Calculated properties

Within SevenNet-0 (machine-learned potential), delafossite CuMnO2 (space group R-3m, No. 166) is found to have a cell volume V (hexagonal axes) of 145.8 Å³ and a number of formula units Z of 3.